First-principles data

Calculations on orthorhombic Ba2Sb2S5 [Ima2, no. 46] with r2SCAN+rVV10 shifted to the HSE06 gap yield a calculated absorption onset energy minus bandgap of 0.15 eV, an absorption threshold for vertical transitions at α = 10 μm⁻¹ of 2.15 eV, an α_dir(589 nm) of 9.2 per μm and an ideal solar cell efficiency for a 0.5 μm thick absorber with direct absorption only of 27.5 %.
Calculations on monoclinic BiCrBr6 [C2, no. 5] with r2SCAN+U+rVV10 shifted to the HSE06 gap yield a calculated absorption onset energy minus bandgap of 0.32 eV, an absorption threshold for vertical transitions at α = 10 μm⁻¹ of 3.33 eV, an α_dir(589 nm) of 0.00 per μm and an ideal solar cell efficiency for a 0.5 μm thick absorber with direct absorption only of 5.7 %.
Calculations on monoclinic Ba2Cu2US5 [C2/m, no. 12] with r2SCAN shifted to the HSE06 gap yield a calculated absorption onset energy minus bandgap of 0.19 eV, an absorption threshold for vertical transitions at α = 10 μm⁻¹ of 2.55 eV, an α_dir(589 nm) of 2.4 per μm and an ideal solar cell efficiency for a 0.5 μm thick absorber with direct absorption only of 21.8 %.
With r2SCAN+rVV10 shifted to the HSE06 gap, we obtain for monoclinic (Cl2)(AsF6) [C2/m, no. 12] a calculated absorption onset energy minus bandgap of 0.07 eV, an absorption threshold for vertical transitions at α = 10 μm⁻¹ of 2.18 eV, an α_dir(589 nm) of 2.9 per μm and an ideal solar cell efficiency for a 0.5 μm thick absorber with direct absorption only of 19.1 %.
With r2SCAN+rVV10 shifted to the HSE06 gap, we obtain for triclinic C30H16Cl2CuN4O4 [P-1, no. 2] a calculated absorption onset energy minus bandgap of 0.30 eV, an absorption threshold for vertical transitions at α = 10 μm⁻¹ of 2.76 eV, an α_dir(589 nm) of 0.00 per μm and an ideal solar cell efficiency for a 0.5 μm thick absorber with direct absorption only of 10.9 %.
With r2SCAN+rVV10 shifted to the HSE06 gap, we obtain for CuAs4S3Cl [Pbcm] a calculated absorption onset energy minus bandgap of 0.32 eV, an absorption threshold for vertical transitions at α = 10 μm⁻¹ of 3.00 eV, an α_dir(589 nm) of 0.00 per μm and an ideal solar cell efficiency for a 0.5 μm thick absorber with direct absorption only of 8.6 %.
Calculations on Rb3TaPo2S2 [Fmm2] with r2SCAN+rVV10 shifted to the HSE06 gap yield a calculated absorption onset energy minus bandgap of 0.02 eV, an absorption threshold for vertical transitions at α = 10 μm⁻¹ of 2.98 eV, an α_dir(589 nm) of 0.00 per μm and an ideal solar cell efficiency for a 0.5 μm thick absorber with direct absorption only of 17.7 %.
Calculations on hexagonal NaNbSe2 [P63/mmc, no. 194] with r2SCAN shifted to the HSE06 gap yield a calculated absorption onset energy minus bandgap of 0.54 eV, an absorption threshold for vertical transitions at α = 10 μm⁻¹ of 1.55 eV, an α_dir(589 nm) of 41 per μm and an ideal solar cell efficiency for a 0.5 μm thick absorber with direct absorption only of 17.5 %.
With r2SCAN+U shifted to the HSE06 gap, we obtain for triclinic Sr4Fe2WMoO12 [P-1, no. 2] a calculated absorption onset energy minus bandgap of 0.56 eV, an absorption threshold for vertical transitions at α = 10 μm⁻¹ of 1.38 eV and an ideal solar cell efficiency for a 0.5 μm thick absorber with direct absorption only of 3.3 %.
Calculations on rhombohedral VHTe2 [R3m, no. 160] with r2SCAN+rVV10 shifted to the HSE06 gap yield a calculated absorption onset energy minus bandgap of 0.48 eV, an absorption threshold for vertical transitions at α = 10 μm⁻¹ of 1.78 eV, an α_dir(589 nm) of 49 per μm and an ideal solar cell efficiency for a 0.5 μm thick absorber with direct absorption only of 18.7 %.
Calculations on orthorhombic K2Cu2SeS [Amm2, no. 38] with r2SCAN+rVV10 shifted to the HSE06 gap yield a calculated absorption onset energy minus bandgap of 0.08 eV, an absorption threshold for vertical transitions at α = 10 μm⁻¹ of 2.73 eV, an α_dir(589 nm) of 0.00 per μm and an ideal solar cell efficiency for a 0.5 μm thick absorber with direct absorption only of 9.7 %.
With r2SCAN+rVV10 shifted to the HSE06 gap, we obtain for rhombohedral TlInICl [R3m, no. 160] a calculated absorption onset energy minus bandgap of 0.19 eV, an absorption threshold for vertical transitions at α = 10 μm⁻¹ of 2.97 eV, an α_dir(589 nm) of 0.46 per μm and an ideal solar cell efficiency for a 0.5 μm thick absorber with direct absorption only of 15.7 %.